First-principles data

r2SCAN+rVV10 predicts that Tl6PaCl12 in R-3 has a net spin moment (with spin-orbit coupling) of 0.99 μB per formula unit.
r2SCAN predicts that TlV3S5 in C2/m has a net spin moment (with spin-orbit coupling) of 2.00 μB per formula unit.
r2SCAN predicts that Nb6PtGa in Pm-3 has a net spin moment (with spin-orbit coupling) of 0.44 μB per formula unit.
r2SCAN+U predicts that CaNi2PaO6 in P21 has a net spin moment (with spin-orbit coupling) of 1.00 μB per formula unit.
r2SCAN+U predicts that PbFe3O(PO4)3 in P21/m has a net spin moment (with spin-orbit coupling) of 5.00 μB per formula unit.
r2SCAN+rVV10 gives GaNb4Te4Se4 in F-43m a net spin moment (with spin-orbit coupling) of 1.00 μB per formula unit.
r2SCAN gives CaLa2Ni3Pt6 in R-3m a net spin moment (with spin-orbit coupling) of 1.67 μB per formula unit.
r2SCAN+rVV10 predicts that La8IrAs3Te4 in R-3m has a net spin moment (with spin-orbit coupling) of 1.94 μB per formula unit.